Computed values

| Formula | Symmetry | Functional | Remark | Result | measured |
|---|---|---|---|---|---|
| trigonal Al₆Ga₈Ag | P-3 | r2SCAN meta-GGA | - | abs. cross section per particle volume (small sphere in water, 400–700 nm) 5.6 μm²/μm³; abs. cross section per particle volume (small sphere in water, 700–1350 nm) 1.5 μm²/μm³ | - |
| tetragonal calcium tungstate | - | r2SCAN meta-GGA | - | ΔE_hull 0.0 meV per atom; E_coh 6.44 eV atom⁻¹; ρ 6.13 g/cc; E_form (SOC) -2.867 eV atom⁻¹ | density = 6.06 g/cm³ (scheelite, 298 K), formation enthalpy = -2.835 eV/atom (tetragonal) |
| orthorhombic InBa | Cmcm | r2SCAN+SOC | The undoped crystal's own electrons and holes change the coefficient by 10 μV/K or more up to 10²¹ per cm³ at 300 K, up to 10²¹ at 600 K and up to 10²¹ at 900 K, and the second set's often at heavier doping and lower temperature too. Those values, of which some even have their sign reversed, hang on the overlap, and on giving electrons and holes the same relaxation time. r2SCAN can close a real gap. HSE06 gives these bands no gap | intrinsic thermopower at room temperature 6 μV/K; intrinsic thermopower at 600 K -2 μV/K; intrinsic thermopower at 900 K -12 μV/K | - |
| Au3InGaSb | P21/m | r2SCAN meta-GGA | - | plasma frequency ω_p 5.97 eV; square root of the mean-square Fermi velocity 9.07 ×10⁵ m/s; resistivity–mean free path product (ρλ) 13.3 ×10⁻¹⁶ Ω m²; plasma frequency along the direction where it is lowest 4.61 eV; highest plasma frequency ω_p in any direction 6.85 eV; figure of merit ρλ along the optimal transport axis 10.6 ×10⁻¹⁶ Ω m² | - |